Computed values

## SrCo2P4 (I4/mmm)
DFT-PBEsol results
unit cell volume: 227.0 Å³
number of atoms in the cell: 14
volume per atom: 16.21 Å³

## Ca6As3BrCl2 (P31m)
DFT-PBE results
unit cell volume (12 atoms): 367.6 Å³

## In5GaAs6 (P-4m2)
DFT (LDA) results
unit cell volume: 320.5 Å³
number of atoms in the cell: 12

## Fe2P-type Pt2Ge
MS2 results
unit cell volume (Z = 3): 135.5 Å³
volume per atom: 15.06 Å³

## Sr2Ir2GaGe (P4mm)
SevenNet-l3i5 (machine-learned potential) results
remark: doubtful: it relaxed to a cell whose proportions differ from the given one's by over 8%
unit cell volume: 153.2 Å³
number of formula units Z: 1
volume per atom: 25.54 Å³

## Ba2TiSnO6 (P4mm)
DFT-PBEsol results
unit cell volume (Z = 1): 135.2 Å³
volume per atom: 13.52 Å³

## BaTl2Pb2 (I4/mmm)
DFT (r2SCAN) results
unit cell volume: 356.5 Å³
number of formula units Z: 2
volume per atom: 35.65 Å³

## ZrWCoSi2 (I-4m2)
SevenNet-l3i5 (machine-learned potential) results
unit cell volume: 154.9 Å³
number of formula units Z: 2